Lu3Y5O12 in P1 | r2SCAN meta-GGA (remark: signs depend on the cell's orientation) | piezoelectric coefficient d$_{21}$ 0.1 pC/N | piezoelectric coefficient d$_{22}$ 0.2 pC/N | piezoelectric coefficient d$_{23}$ -0.1 pC/N | piezoelectric coefficient d$_{24}$ -0.1 pC/N | piezoelectric coefficient d$_{25}$ -0.1 pC/N | piezoelectric coefficient d$_{26}$ -0.3 pC/N
Cu$_{2}$Al$_{2}$Te$_{3}$S in C2, Cu$_{\mathrm{Al}}$, growth conditions most conducive to defect formation | r2SCAN+rVV10 with HSE06 band edges (remark: further charges may be stable) | defect formation energy of the -1 charge state for E$_{F}$ at the valence band edge 1.27 eV | defect formation energy of the -2 charge state for E$_{F}$ at the valence band edge 2.42 eV